{"compound": "Rb2KAu7", "space_group": "P3m1", "method": "DFT-r2SCAN", "unit-cell volume [Å³]": 529.6, "number of atoms in the cell": 20, "volume per atom [Å³]": 26.48}